Task: estimate the PBEsol result for Cd3ZnS3Te (space group P3m1) (at 2 GPa).
Answer: volume 25 Å3/atom

Q: What does HSE06 give for interstitial Cd in CdZn3O4 (space group Pmn21) (remark: further charges may be stable)?
A: The trap level E_t − E_v (2+/1+) is 1.89 eV, the trap depth E_c − E_t (2+/1+) is 0.09 eV, the trap level E_t − E_v (1+/0) is 1.96 eV and the donor ionization energy (1+/0) is 0.02 eV.